Simulation summary

| Crystal | Space group | Functional | Result |
|---|---|---|---|
| monoclinic BiGaO$_4$ | P2/c | HSE06 | cell volume V 136.2 Å³; number of formula units Z 2 |
| cubic ScGaO$_3$ | Pm$\bar{3}$m | SevenNet-0 (machine-learned potential) | cell volume V 68.13 Å³; number of atoms in the cell 5; volume per atom 13.63 Å³ |
| CsGa(SeO4)2 | C2/m | r²SCAN+rVV10 | cell volume V (Z = 2) 377.5 Å³ |
| tetragonal AlVS$_4$ | I$\bar{4}$ | PET-OMat-S (machine-learned potential) | cell volume V (12 atoms) 297.1 Å³ |